Computed values

Calculations on MgS₄Zn₃ (space group P3m1) with PBEsol yield a unit-cell volume of 160.2 Å³ and a number of formula units Z of 1. With PBEsol, we obtain for GaHfRh₄Zn₂ (space group P4/mmm) a unit cell volume of 112.1 Å³, a number of atoms in the cell of 8 and a volume per atom of 14.01 Å³. Calculations on Pd2SeS2Cl (space group C2/m) with r2SCAN+rVV10 yield a volume of the conventional unit cell (Z = 4) of 485.3 Å³ and a volume per atom of 20.22 Å³. Calculations on As₂B₃Ga₂InP₄ (space group P1) with PBEsol yield a conventional cell volume of 205.3 Å³ and a number of formula units Z of 1. With PBEsol, we obtain for arsenic (space group R3̄m) a unit cell volume (hexagonal axes, 3 atoms) of 58.63 Å³. Calculations on thenardite-type cadmium orthosilicate with PBE yield a volume of the unit cell of 730.2 Å³ and a number of formula units Z of 8. Calculations on Li₄S₃Te (space group P1) with r2SCAN yield a unit cell volume of 162.8 Å³, a number of formula units Z of 1 and a volume per atom of 20.35 Å³. Calculations on SiSn (space group P3m1) with PBEsol yield a volume of the unit cell of 160.3 Å³ and a number of atoms in the cell of 6.